With r²SCAN+U, we obtain for CrSnF4 (C2/c) a formation energy of -2.55 eV per atom.
Calculations on HfNbTe4 (C2/m) with r²SCAN+rVV10 yield a formation energy of -0.71 eV per atom.
Calculations on InGaS2Te (Cc) with optPBE-vdW yield a formation energy of -0.60 eV per atom.
Calculations on CaLaNiAu (Amm2) with r2SCAN yield a formation energy of -0.52 eV per atom.